First-principles data

triclinic AuBrO3Se (#2) by HSE06 with spin-orbit coupling → share of Rashba's pattern in the conduction edge's spins in HSE06 0.00 %, valley splitting of the valence edge in HSE06 0.000 meV, excess of the least direct gap over the band gap with spin-orbit coupling in HSE06 0.13 eV
cubic BeS(110) on a tetragonal CuGaSe2(101) substrate by r2SCAN+rVV10 with HSE06 band edges → valence offset (film less substrate) -1.97 eV, conduction offset (film less substrate) 0.749 eV
monoclinic Co2La6N (#12) by SevenNet-0 (machine-learned potential) (remark: doubtful: it relaxed to a cell whose proportions differ from the given one's by over 8%) → lowest optical phonon at the zone centre (negative if imaginary) 10.08 cm⁻¹
orthorhombic AsS4Y6 (#63), on the lattice of Sc6AsS4 by DFT-PBEsol → bulk modulus 188 GPa
MgHfF6 (R-3) by DFT-r2SCAN → distance to the next valence band 0.00 eV
RbOH·H2O (Cmc21) by DFT-r2SCAN → mean phonon frequency (Rb) 76 cm-1, mean phonon frequency (O) 322 cm-1, mean phonon frequency (H) 1645 cm-1
hexagonal GeLa2Ni2Si (#187) by DFT-r2SCAN → interband ε2 (3 eV) 9.0, interband ε2 (5 eV) 7.3
monoclinic In2S3Sb2Te3 (#6) by rev-vdW-DF2 → density of states within about 0.2 eV of the Fermi level 0.220 states/eV per atom
rhombohedral CaPd8PtSr2 (#166) by DFT-r2SCAN → elastic constant (C11) 168 GPa, elastic constant (C12) 86.4 GPa, elastic constant (C13) 79.9 GPa, elastic constant (C33) 185 GPa, elastic constant (C44) 36.1 GPa, elastic constant (C14) 6.0 GPa
triclinic SeTe (#1) by r2SCAN+rVV10 → highest phonon frequency 209 cm-1, mean phonon frequency 108 cm-1, Debye temperature of the mean phonon frequency 207 K, widest phonon gap 13 cm-1, zero point energy 20.1 meV/atom, isochoric specific heat at 298 K 0.235 J/(g K)
hexagonal Nb3RhTe6 (#182) by DFT-r2SCAN → field gradient Vzz (Rh) -2.38 ×10²¹ V/m², field gradient's asymmetry (Rh) 0.00, field gradient Vzz (Te) 18.4 ×10²¹ V/m², field gradient's asymmetry (Te) 0.33
orthorhombic Ga2O2Ti (#20) by DFT-r2SCAN → density 5.14 g/cm³, energy above competing phases 58 meV/atom, cohesive energy 5.15 eV/atom, states at Fermi level 0.14 per eV per atom